Crystal & Space group & Theory & N(E$_{F}$) [per eV per atom] \\
\hline
intermetallic RhInGa & Pnma & r²SCAN & 0.30 \\
LaRu2GeC & Cmcm & r²SCAN & 0.52 \\